First-principles data

With r2SCAN+rVV10, we obtain for La2PtS in R-3m a 3p-projected electron count per S site in the occupied bands of 4.6 and an occupied S 3p band center relative to the Fermi level of -4.16 eV.
Calculations on a neutral Cu vacancy defect in Cu1 In1 Pd4 in #12 (vs. pure elements, 36 atoms/cell) with HSE06 (remark: doubtful: it includes the strain energy of another functional's geometry) yield an energy of formation of 1.35 eV.
With r2SCAN+U, we obtain for Cr3 Mn3 Nb2 O16 in #1 a ΔE_hull of 82 meV/atom and a crystallographic density D_x of 4.74 g/cm3.
Calculations on AcBeGaO4 in I-4 with r²SCAN yield a distance between the nearest beryllium and oxygen atoms of 1.64 Å, a distance between the nearest gallium and oxygen atoms of 1.84 Å and a distance between the nearest actinium and oxygen atoms of 2.49 Å.
Calculations on Ag4CuTe3Se8 in C2/m with r²SCAN yield a mean atoms-in-molecules (AIM) charge on Ag of 0.36 e, a mean atoms-in-molecules (AIM) charge on Cu of 0.54 e, a mean atoms-in-molecules (AIM) charge on Te of 0.60 e and a mean atoms-in-molecules (AIM) charge on Se of -0.47 e.
Calculations on Cu1 Fe1 Nb3 in #69 (keeping the Zr3FeCu lattice) with LDA yield a calculated E_gap of 0.00 eV.
With HSE06, we obtain for Re3 Si4 in #139 (at a pressure of 16 GPa) a lowest optical phonon frequency at Γ (imaginary shown as negative) of 75.98 cm^-1.
Calculations on Ag on Ti's site in amorphous TiO2 (mean over sites) with HSE06 (remark: this method missed its lab check; a learned potential made the glass) yield an unrelaxed charge transition level from E_VBM, -2 → -1 in the -2 geometry of 0.64 eV, an energy separation from the vertical -2 → -1 level up to the conduction band edge of 3.61 eV, an unrelaxed charge transition level from E_VBM, -2 → -3 in the -2 geometry of 3.16 eV, an energy separation from the vertical -2 → -3 level up to the conduction band edge of 1.08 eV, an unrelaxed charge transition level from E_VBM, -3 → -2 in the -3 geometry of 0.89 eV and an energy separation from the vertical -3 → -2 level up to the conduction band edge of 3.35 eV.
Calculations on SnIrS4 in P2/m with r2SCAN+rVV10 yield a crystallographic density D_x of 5.85 g/cm3, a ΔE vs. competing phases of 96 meV/atom and an energy of cohesion of 4.32 eV/atom.
Calculations on BaAg2F6 in P-31m with r²SCAN yield a distance between the nearest silver and fluorine atoms of 2.21 Å and a distance between the nearest barium and fluorine atoms of 2.63 Å.
Calculations on Mg2 O12 Zr5 in #2 with r²SCAN yield an ε_∞ of 4.37, a lattice contribution to the permittivity ε_latt of 19.9, an index of refraction (n) of 2.09, a birefringence of 0.062, an electronic zero-frequency reflectivity R(0) of 0.124 and an electronic polarizability of 28.1 Å³ per formula unit.
With HSE06, we obtain for F1 O4 Tm3 in #12 (remark: 4f levels left out) a calculated E_gap of 5.97 eV.